CrF2 (space group P21/c); r2SCAN+U; net magnetic moment: 4.00 μB per formula unit
In2W2O5 (space group P21/c); r2SCAN; total magnetic moment per formula unit: 0.00 μB
zabuyelite (lithium carbonate) (space group C2/c); HSE06; magnetic moment: 0.00 μB/formula unit
TmYAg2 (space group Fm-3m); PBE (remark: another spin order may be lower); net moment per formula unit: 1.32 μB
FeAu2Ni (space group P4/mmm); LDA (remark: not the ground state); total spin moment: 3.51 μB/formula unit
CoPdAg2In (space group P3m1); r2SCAN+rVV10 (remark: another spin order may be lower); total spin moment: 2.11 μB/formula unit
YCuAl (space group P-62m); r2SCAN; total magnetization per formula unit: 0.00 Bohr magnetons
bismuth tantalate (space group C2/c); r2SCAN; magnetic moment: 0.00 μB/formula unit
NaTlBi2 (space group Fm-3m); r2SCAN+rVV10; total spin moment: 0.00 μB per formula unit
Mn2Fe2HfZrSi4 (space group C222); HSE06 (remark: another spin order may be lower); total spin moment: 11.73 μB per formula unit
GdCoBC (space group Cc); r2SCAN (remark: doubtful; another spin order may be lower); net moment per formula unit: 6.30 μB
MoCoAgCu (space group F-43m); PBE (remark: another spin order may be lower); magnetic moment: 0.92 μB per formula unit
R-manganese dioxide; r2SCAN; total magnetic moment: 0.00 μB/formula unit
Rb2TiH6 (space group P-6m2); r2SCAN; magnetic moment per formula unit: 0.00 μB
NaRhF4 (space group Pnna); r2SCAN; total magnetization per formula unit: 0.00 Bohr magnetons
ScSbO4 (space group Cmmm); r2SCAN; magnetic moment: 0.00 μB/formula unit
LiCrSe (space group P4/nmm); r2SCAN; total magnetization per formula unit: 0.00 Bohr magnetons
NaPrSnO4 (space group Pmc21); r2SCAN (remark: 4f moments left out); net moment: 0.00 μB/formula unit
ScTiPd2Sn2 (space group P-4m2); LDA; magnetic moment: 0.00 μB per formula unit
LaCu3Mn4O12 (space group P-1); r2SCAN; magnetic moment per formula unit: 10.0 μB
Mn3Fe5 (space group R32); MS-B86bl (remark: doubtful: it relaxed to a cell whose proportions differ from the given one's by over 8%; another spin order may be lower); total magnetic moment: 10.3 μB/formula unit
Au5SbS4 (space group R3); r2SCAN+rVV10; magnetic moment: 0.00 μB per formula unit
Mg3Sc4Rh (space group P4/mmm); SOGGA11 (remark: doubtful); magnetic moment: 0.04 μB/formula unit
NaLaVO4 (space group I4mm); PBE (remark: other calculations of this phase find no net moment); net moment per formula unit: 0.78 μB
ThPt5Al (space group P4/mmm); r2SCAN; total spin moment per formula unit: 0.00 μB
MnS3 (space group Im-3); PBE; total magnetic moment per formula unit: 0.5 μB
tetragonal zinc fluoride; r2SCAN+rVV10; total spin moment per formula unit: 0.00 μB
VNi2Ge (space group I4/mmm); LDA (VWN) (remark: another spin order may be lower); total spin moment per formula unit: 0.57 μB
KAgReCl6 (space group P312); r2SCAN (remark: another spin order may be lower); total magnetic moment: 3.00 μB/formula unit
ZrGeTe (space group I4/mmm); r2SCAN+rVV10; magnetic moment: 0.00 μB/formula unit
cobalt(III) oxide (space group C2/m); PBE+U; net magnetic moment: 2.45 μB per formula unit
FeVO4 (space group I-4); PBE+U; total magnetic moment per formula unit: 0.00 μB